Calculated properties

1. W3VN4 (space group No. 6): r2SCAN+SOC conventional cell volume (8 atoms) 91.81 Å³
2. C8H9NS (space group No. 14): r2SCAN+rVV10 conventional cell volume 729.6 Å³, number of atoms in the cell 76
3. FrKCl2 (space group R-3m): DFT (PBEsol) conventional cell volume (hexagonal axes) 438.6 Å³, number of formula units Z 3, volume per atom 36.55 Å³
4. NbW5Mo2 (space group No. 139): rMS-RPBEl conventional cell volume 255.6 Å³, number of formula units Z 2
5. CoPd2 (space group No. 139): mBEEF conventional cell volume 82.42 Å³, number of atoms in the cell 6, volume per atom 13.74 Å³
6. titanite-type CaGe2O5 (space group C2/c): rigid-ion Morse (force field) conventional cell volume 378.2 Å³, number of formula units Z 4, volume per atom 11.82 Å³
7. protoenstatite (magnesium metasilicate): DFT (LDA) conventional cell volume 418.2 Å³, number of formula units Z 8
8. Mg3GeO (space group No. 221): SevenNet-0 (machine-learned potential) conventional cell volume 75.33 Å³, number of atoms in the cell 5, volume per atom 15.07 Å³